Simulation summary

Q: What does DFT (r2SCAN) give for LiH2PO3 (No. 33)?
A: The average on-site force constant of Li is 75 N/m, the average on-site force constant of H is 172 N/m, the average on-site force constant of P is 1002 N/m and the average on-site force constant of O is 385 N/m.

Task: estimate the DFT (r2SCAN) result for Ba2ScIrO6 (No. 225).
Answer: average on-site force constant of Ba 105 N/m, average on-site force constant of Sc 187 N/m, average on-site force constant of Ir 659 N/m and average on-site force constant of O 160 N/m

Q: What does DFT (r2SCAN) give for La3AgSiSe7 (No. 173)?
A: The average on-site force constant of Ag is 86 N/m, the average on-site force constant of La is 94 N/m, the average on-site force constant of Si is 242 N/m and the average on-site force constant of Se is 107 N/m.

Task: estimate the DFT (r2SCAN) result for YPS4 (No. 142).
Answer: average on-site force constant of Y 100 N/m, average on-site force constant of P 398 N/m and average on-site force constant of S 154 N/m

Task: estimate the r²SCAN+U result for ZnNi4O5 (C2/m).
Answer: average on-site force constant of Zn 144 N/m, average on-site force constant of Ni 202 N/m and average on-site force constant of O 165 N/m

Q: What does r²SCAN+rVV10 give for CuAlCOCl4 (No. 2)?
A: The average on-site force constant of Cu is 114 N/m, the average on-site force constant of Al is 261 N/m, the average on-site force constant of C is 714 N/m, the average on-site force constant of O is 636 N/m and the average on-site force constant of Cl is 100 N/m.

Q: What does DFT (r2SCAN) give for Ba3CaIrO6 (No. 167)?
A: The average on-site force constant of Ba is 102 N/m, the average on-site force constant of Ca is 156 N/m, the average on-site force constant of Ir is 537 N/m and the average on-site force constant of O is 134 N/m.

Q: What does DFT (r2SCAN) give for Ca2MnAs2 (No. 36)?
A: The average on-site force constant of Ca is 75 N/m, the average on-site force constant of Mn is 99 N/m and the average on-site force constant of As is 104 N/m.

Q: What does r²SCAN+U+rVV10 give for InCrF4 (No. 12)?
A: The average on-site force constant of In is 45 N/m, the average on-site force constant of Cr is 457 N/m and the average on-site force constant of F is 132 N/m.

Task: estimate the DFT (r2SCAN) result for Rb2HfF6 (P-3m1).
Answer: average on-site force constant of Rb 34 N/m, average on-site force constant of Hf 511 N/m and average on-site force constant of F 112 N/m

Q: What does r²SCAN+rVV10 give for Ba4OBr6 (No. 186)?
A: The average on-site force constant of Ba is 78 N/m, the average on-site force constant of O is 91 N/m and the average on-site force constant of Br is 42 N/m.

Q: What does r²SCAN+rVV10 give for SrCd2Sb2 (No. 164)?
A: The average on-site force constant of Sr is 56 N/m, the average on-site force constant of Cd is 60 N/m and the average on-site force constant of Sb is 97 N/m.